Computed values

Task: estimate the r²SCAN + SOC result for RbSrVBr6 (No. 163).
Answer: V orbital moment for magnetization along the c axis 0.007 μB and V orbital moment for magnetization along [1 −1 0] -0.033 μB